formula	space group	functional	result
La2RhAu3Zn4	P-4m2	DFT (r2SCAN)	5d orbital population per Au atom (occupied states) 9.7; occupied Au 5d band centre relative to EF -5.12 eV; 3d orbital population per Zn atom (occupied states) 10; occupied Zn 3d band centre relative to EF -7.47 eV
SrZn(SO4)2	R-3	DFT (r2SCAN)	3d orbital population per Zn atom (occupied states) 10; occupied Zn 3d band center relative to the valence band maximum -3.64 eV; 3p orbital population per S atom (occupied states) 1.2; occupied S 3p band center relative to the valence band maximum -6.07 eV; 2p orbital population per O atom (occupied states) 5.0; occupied O 2p band center relative to the valence band maximum -2.85 eV